{"compound": "CdInGaGeN4", "space_group": "#1", "method": "r2SCAN", "B0 [GPa]": 162}